First-principles data

* Pm-3m LaMg(110) on Pmc21 ScAlN2(110) [wurtzite (10-10)]: r2SCAN+rVV10 shortest distance across 2.29 Å, interface dipole 1.02 eV
* anti-Ruddlesden–Popper Ca₄Bi₂O, Hᵢ, in the growth regime where the defect forms most readily: r2SCAN+rVV10 with HSE06 band edges formation energy with Fermi level in mid gap 1.26 eV
* Ti₃Pd₅ (space group Cmmm, orthorhombic): r2SCAN largest spin moment within a sphere 0.57 μB
* K₆Si₂O₇ (space group P2₁/c, monoclinic), at T = 300 K: r2SCAN cubic forces at classical thermal displacements percent of harmonic 18
* LaNiZnN (space group P4/nmm, tetragonal): r2SCAN (remark: metallic, and in good metals electrons carry most of the heat) bulk over shear modulus 2.46, longitudinal sound speed 5.05 km/s, transverse sound speed 2.59 km/s, mean sound speed 2.91 km/s, Debye temperature 342 K, minimum lattice thermal conductivity 0.89 W/(m K)
* Ca₄AgN (space group Cmcm, orthorhombic): r2SCAN+rVV10 electrons per atom (filled shells, Ag 4d) 9.9, band centre from the Fermi level (filled shells, Ag 4d) -4.74 eV, electrons per atom (filled shells, N 2p) 4.9, band centre from the Fermi level (filled shells, N 2p) -2.57 eV
* K2NiF4-type Ba₂RuO₄: PBEsol+DMFT at 600 K, paramagnetic mass enhancement by DMFT 2.72, electronic heat capacity coefficient γ by DMFT, per formula unit 26.8 mJ/(mol K²), largest instantaneous local moment along one axis by DMFT 1.88 μB, paramagnet's largest lasting local moment along one axis by DMFT 1.27 μB, gap of the paramagnet by DMFT 0.0 eV
* Gd₂Ti₂O₅Te₂ (space group I4/mmm, tetragonal): r2SCAN+rVV10 nearest neighbours (Ti–O) 1.79 Å, nearest neighbours (Gd–O) 2.42 Å, nearest neighbours (Gd–Te) 3.11 Å
* fcc Ni(111)/cubic Ir(111): r2SCAN+rVV10 work of separation 4.78 J/m², shortest distance across 2.41 Å, contact potential -0.45 eV
* amorphous aluminum titanium oxide (Al₀.₇₄Ti₀.₂₆O₁.₆₃): r2SCAN+rVV10 (remark: a learned potential made the glass) density 3.372 g/cm³, Young's modulus 149.830 GPa, mean coordination of the cations 4.872, mean bond length 1.853 Å, formation energy -3.232 eV/atom
* FrLiAt₂ (space group P4/nmm, tetragonal): r2SCAN+rVV10 nearest neighbours (Li–At) 2.79 Å, nearest neighbours (Fr–At) 3.94 Å
* Cs₂AgNbS₄ (space group Fddd, orthorhombic): r2SCAN+rVV10 rms displacement at 298 K (Cs, a) 0.197 Å, rms displacement at 298 K (Cs, b) 0.178 Å, rms displacement at 298 K (Cs, c) 0.160 Å, rms displacement at 298 K (Ag, a) 0.108 Å, rms displacement at 298 K (Ag, b) 0.182 Å, rms displacement at 298 K (Ag, c) 0.222 Å
* tetragonal BaTiO₃(110)/cubic MgAl₂O₄(110) heterointerface: r2SCAN+rVV10 with HSE06 band edges valence offset (film less substrate) 0.51 eV, conduction offset (film less substrate) -3.47 eV
* TiNbC (space group P3m1), (0001) surface, ending in Ti over C: r2SCAN work function 3.8 eV
* RuPtCuAl6 (space group P4mm): HSE12s computed band gap 0.0 eV
* RhPd₂Cu (space group P4/mmm, tetragonal): r2SCAN interband ε2 (0.5 eV) 83, interband ε2 (0.75 eV) 76, interband ε2 (1 eV) 59, interband ε2 (1.25 eV) 44, interband ε2 (1.5 eV) 34, interband ε2 (2 eV) 22
* RbAuTl₄ (space group Pmma, orthorhombic): r2SCAN magnetic moment 0.0 μB per atom
* CsCl-type YbIn(100)/zinc-blende BeTe(100): r2SCAN+rVV10 with HSE06 band edges (remark: this method failed a lab check: a barrier's change between two metals on one substrate) electron barrier 0.755 eV, hole barrier 1.63 eV
* Mg₂PtO₄ (space group Imma, orthorhombic): r2SCAN shifted to the HSE06 gap onset of direct absorption at 1 per μm 3.86 eV, computed onset above band gap 0.96 eV, direct absorption at 589 nm 0.00 per μm, efficiency of an ideal solar cell 0.5 μm thick by direct absorption 0.4 %
* Ga₂B₂P₃Sb (space group R3m, rhombohedral), (0001) biaxial strain, ε = +4.5%: HSE06 volume 19 Å³ per atom
* CaAuGa₂Al (space group Imm2, orthorhombic): r2SCAN elastic constant (C44) 40.9 GPa, elastic constant (C55) 39.2 GPa, elastic constant (C66) 38.7 GPa
* In₄As₃S (space group I4̄2m, tetragonal): r2SCAN phonon energy below which half of the resistivity at 77 K lies 6.4 meV
* BaIr2Ge2 (space group I4/mmm): r2SCAN bulk modulus 78 GPa
* Lu3CdN (space group Pm-3m): r2SCAN plasma frequency 0.58 eV, rms Fermi velocity 1.48 ×10⁵ m/s, resistivity times mean free path 241 ×10⁻¹⁶ Ω m²